DFT results

compound	symmetry	case	method	remark	result
Ba2 O6 Pb1 Sn1	C2/m	uniaxial [100] strain of -1%	MACE-MPA-0 (machine-learned potential)	without LO-TO splitting	top optical phonon 644 cm⁻¹
Cl1 H1 Na2 O1	P4mm	-	HSE06+D3(BJ)	doubtful	hole mass (harmonic mean over directions) 1.734 m_e
glassy (Ga₂O₃)₀.₆₄(In₂O₃)₀.₃₆	-	-	r²SCAN	a learned potential made the glass	static dielectric constant 13.042
B1 MgO	-	Mg vacancy	HSE	-	net spin moment (charge +1) 3 μB; net spin moment (charge 0) 2 μB; net spin moment (charge -1) 1 μB; net spin moment (charge -2) 0 μB
Br10 Ir1 Lu6	P1̄	-	r2SCAN+rVV10	-	electron density of states mass 2.5 m_e; effective density of conduction states at 300 K 1e+20 per cm³; distance to the next conduction band of its spin 1.13 eV; distance to the conduction bottom of the other spin 1.16 eV; hole mass 1.6 m_e; hole density of states mass 3.2 m_e
Li3TlTiS4	P-43m	Co on Li's site, in the growth that favours it most	r2SCAN+rVV10 with HSE06 band edges	further charges may be stable	formation energy with Fermi level at valence band top (charge -2) 8.13 eV
Ti3NbAl2	P-3m1	-	r²SCAN	-	states at the Fermi level 0.98 per eV per atom
Ga4 O9 Sr3 (010) surface	P1̄	terminated by O over Ga, from the bulk band edges	HSE	-	surface ionization energy 7.29 eV
VNi4Zn3	P4/mmm	-	r²SCAN	-	net moment 0.00 μB per atom
V2InC	P63/mmc	-	GGA-PBEsol	-	volume 13.0 Å³ per atom
Hf1 Pd1 Rh1 Sc1	F4̄3m	-	r²SCAN	-	reflectance (450 nm) 26 %; reflectance (550 nm) 40 %; reflectance (633 nm) 56 %; reflectance (650 nm) 59 %
Dy1 Li3 Sb2	P3̄m1	-	r2SCAN + SOC	The undoped crystal's own electrons and holes change the coefficient by 10 μV/K or more up to 10¹⁹ per cm³ at 300 K, up to 10²⁰ at 600 K and up to 10²⁰ at 900 K, and the second set's often at heavier doping and lower temperature too. Those values, of which some even have their sign reversed, hang on the overlap, and on giving electrons and holes the same relaxation time. r2SCAN can close a real gap. In the DFT code and without spin-orbit coupling, HSE06 gives these bands a gap of 0.12 eV	undoped Seebeck coefficient (300 K) -37 μV/K; undoped Seebeck coefficient (600 K) -34 μV/K; undoped Seebeck coefficient (900 K) -31 μV/K
C2 Ca1 Mn1 O6	R3̄	at 300 kelvin	r2SCAN+U	-	lattice thermal conductivity within one 100 nm grain (a) 3.9 W/(m K); lattice thermal conductivity within one 100 nm grain (b) 3.9 W/(m K); lattice thermal conductivity within one 100 nm grain (c) 3.3 W/(m K)
Y6Sb5S	C2/m	-	GGA-PBEsol	-	energy of formation -1.35 eV per atom
Ba1 Br1 Se1	Immm	-	PET-MAD-S 1.6 (machine-learned potential)	-	volume 37.0 Å³ per atom
Co4As11Te	Cm	-	r²SCAN	-	energy of formation -0.22 eV per atom
Ni6ZnIn	P4/mmm	-	r²SCAN	-	energy of formation -0.06 eV per atom
C1 Hf2 V1	P6₃/mmc	-	r²SCAN	-	volume 16.1 Å³ per atom
Ga1 In1 O4 Zn1	R3m	Ag incorporated on the Zn sublattice	r2SCAN with HSE06 band edges	-	transition level above valence band (0/-1) 2.38 eV; transition level below conduction band (0/-1) 0.63 eV
MgCd2ZnO4	Imma	In on Cd's site, site 4a at 0 0 0, in the growth that favours it most	r2SCAN with HSE06 band edges	further charges may be stable; Its formation energy is below zero at every Fermi level, so either the crystal takes up this defect in bulk, or a competing phase that would limit it isn't listed	formation energy with Fermi level in mid gap -1.11 eV
As3 Ge1 Zr2	P4̄m2	-	r²SCAN	-	states at the Fermi level per eV per atom of its element (Zr 4d) 0.34; states at the Fermi level per eV per atom of its element (Ge 4s) 0.050; states at the Fermi level per eV per atom of its element (Ge 4p) 0.18; states at the Fermi level per eV per atom of its element (As 4s) 0.020; states at the Fermi level per eV per atom of its element (As 4p) 0.26
spinel Cu₂GeO₄	-	neutral O vacancy, O-rich limit	r²SCAN	-	defect formation energy 3.53 eV
Ni8 Zr1	I4/mmm	-	r²SCAN	-	shear modulus 86.4 GPa; Young's modulus 226 GPa; Poisson ratio 0.31; density 8.95 g/cm³; hydrostatic bulk modulus 199 GPa; universal anisotropy index 0.67
Ba3CaRu2O9	P-3m1	-	r²SCAN	-	vibrational free energy (50 K) 57 meV/atom; vibrational free energy (100 K) 54 meV/atom; vibrational free energy (200 K) 43 meV/atom; vibrational free energy (298 K) 22 meV/atom; vibrational free energy (600 K) -77 meV/atom; vibrational free energy (1000 K) -266 meV/atom